formula	symmetry	functional	unit-cell volume (Z = 1) [Å³]
Al₃Mo₄Nb	P4/mmm, No. 123	PET-OMat-S (machine-learned potential)	127.3